Simulation summary

| crystal | symmetry | case | theory | remark | result |
|---|---|---|---|---|---|
| Li2Ga2GeS6 | Fdd2 | - | r²SCAN | - | shear modulus 18.5 GPa; Young's modulus of elasticity 46.9 GPa; Poisson's ratio 0.27; mass per unit volume 2.89 g/cm3; bulk modulus −V(∂P/∂V) 32.9 GPa; universal anisotropy factor AU 0.36 |
| tetragonal CuHf3 | P4/mmm, tetragonal | - | r²SCAN | - | shear modulus 54.0 GPa; Young's modulus of elasticity 141 GPa; Poisson's ratio 0.30; mass per unit volume 12.8 g/cm3; bulk modulus −V(∂P/∂V) 119 GPa; universal anisotropy factor AU 0.26 |
| rhombohedral Ni2Ra2CsF9 | R3m, rhombohedral | - | r2SCAN+U | - | distance to the convex hull 5 meV per atom; mass per unit volume 6.63 g/cm3; E_form (SOC) -3.197 eV/atom |
| trigonal Hf7PtBa8O24 | P-3m1, trigonal | (10-11) face | r²SCAN | - | specific surface energy 1.21 J m⁻² |
| monoclinic ZrSc2Te4 | C2/m, monoclinic | - | r2SCAN+rVV10 | - | bulk modulus 55 GPa |
| orthorhombic NbCu3Te2S2 | Cmm2, orthorhombic | - | r²SCAN | - | dE_g/dP -26.9 meV/GPa; calculated band gap volume deformation potential 1.05 eV; calculated volume deformation potential of the minimum direct band gap 1.63 eV; bulk modulus −V(∂P/∂V) 39.1 GPa |
| orthorhombic RhY2Si | Amm2, orthorhombic | - | r²SCAN | - | shear modulus 29.3 GPa; Young's modulus of elasticity 79.3 GPa; Poisson's ratio 0.35; mass per unit volume 5.85 g/cm3; bulk modulus −V(∂P/∂V) 90.0 GPa; universal anisotropy factor AU 0.72 |
| orthorhombic InBi3S6 | Cmc2_1, orthorhombic | - | r2SCAN+rVV10 | - | calculated volume deformation potential of the minimum direct band gap -1.28 eV; bulk modulus −V(∂P/∂V) 56.4 GPa |
| monoclinic ZnSrSb | C2/m, monoclinic | - | r2SCAN+rVV10 and r2SCAN | - | frequency of the strongest IR mode 156 cm^-1; intensity of the strongest infrared line 180 km/mol; sum of infrared (IR) band intensities 541 km/mol; maximum polar-mode LO frequency ωLO 180 cm^-1 |
| rhombohedral Sn3InAu3 | R-3, rhombohedral | - | r²SCAN | - | density of states at the Fermi energy including spin-orbit interaction 0.39 per eV per atom |
| HfNBr on CdPSe3 | - | - | r2SCAN+rVV10 | - | interlayer binding energy 13.0 meV Å⁻²; d_int 3.55 Å; interface dipole Δ -0.0400 eV |
| trigonal Pt2Rh | P-3m1, trigonal | (0001) face | r2SCAN+rVV10 | - | specific surface energy 1.95 J m⁻² |
| NiCuAl | Imma | at 4.5 GPa | HSE06 | - | volume per atom 12.1 Å³ per atom |
| monoclinic AlCuSrSe3 | P2_1/m, monoclinic | - | r2SCAN shifted to the HSE06 gap | - | calculated offset of the absorption onset above the band gap 0.05 eV; threshold energy for direct absorption of 10 per micrometer 3.21 eV; absorption coefficient at 589 nm from direct transitions 0.87 per μm; ideal solar cell efficiency for a 0.5 μm thick absorber with direct absorption only 21.0 % |
| triclinic CdEuP2O7 | P-1, triclinic | - | r²SCAN | - | principal EFG component Vzz at the Eu site -9.30 ×10²¹ V/m²; EFG asymmetry parameter η at the Eu site 0.80; magnitude of e²qQ/h at the Eu site 203 MHz; position of the highest-frequency peak in the europium NQR spectrum 55.5 MHz; principal EFG component Vzz at the Cd site 5.60 ×10²¹ V/m²; EFG asymmetry parameter η at the Cd site 0.67 |
| Sr2PbF8 | Cm | - | r2SCAN shifted to the HSE06 gap | - | principal index of refraction at λ = 589 nm with vibration direction 14° from c 1.60; refractive index at 589 nm in a direction 22° from the a axis 1.63; RI at 589 nm (along b) 1.65 |
| B-Nb2O5 | C2/c | electrons | r2SCAN + SOC | - | 600 K Seebeck coefficient when doped to 1e+18 carriers per cubic centimeter -738 uV/K; 600 K Seebeck coefficient when doped to 1e+19 carriers per cubic centimeter -540 uV/K; 600 K Seebeck coefficient when doped to 1e+20 carriers per cubic centimeter -344 uV/K; 600 K Seebeck coefficient when doped to 1e+21 carriers per cubic centimeter -168 uV/K |
| rhombohedral CeNa8Si6O18 | R-3m, rhombohedral | positive charge carriers (holes) | r2SCAN + SOC | The holes are so heavy that they may hop rather than move in bands, which the calculation assumes | 300 K Seebeck coefficient when doped to 1e+18 carriers per cubic centimeter 751 uV/K; 300 K Seebeck coefficient when doped to 1e+19 carriers per cubic centimeter 552 uV/K; 300 K Seebeck coefficient when doped to 1e+20 carriers per cubic centimeter 354 uV/K; 300 K Seebeck coefficient when doped to 1e+21 carriers per cubic centimeter 159 uV/K |
| orthorhombic Bi2InSc3O4 | Amm2, orthorhombic | - | LDA | doubtful: the cell and its end members may not have kept one structure | mixing energy relative to Sc2BiO2 and In2BiO2 in the I4/mmm structure -5.525 meV per atom |
| hexagonal Sn2Ga3PtY3 | P-62m, hexagonal | - | r²SCAN | - | ΔEf -0.80 eV/atom |
| LaBiO3 | R-3 | electrons | HSE06 + SOC | - | 900 K Seebeck coefficient when doped to 1e+18 carriers per cubic centimeter -700 uV/K; 900 K Seebeck coefficient when doped to 1e+19 carriers per cubic centimeter -502 uV/K; 900 K Seebeck coefficient when doped to 1e+20 carriers per cubic centimeter -310 uV/K; 900 K Seebeck coefficient when doped to 1e+21 carriers per cubic centimeter -148 uV/K |
| K3YPu2Te6 | C2/m | - | r2SCAN+rVV10 | - | hole effective mass along the b axis 24 m_0 |
| tetragonal PbSr4Te5 | I4/mmm, tetragonal | - | GGA-PBEsol | - | volume per atom 35.7 Å³ per atom |
| BiTaO4 | I41/a | holes | r2SCAN + SOC | - | 900 K Seebeck coefficient when doped to 1e+18 carriers per cubic centimeter 790 uV/K; 900 K Seebeck coefficient when doped to 1e+19 carriers per cubic centimeter 592 uV/K; 900 K Seebeck coefficient when doped to 1e+20 carriers per cubic centimeter 393 uV/K; 900 K Seebeck coefficient when doped to 1e+21 carriers per cubic centimeter 198 uV/K |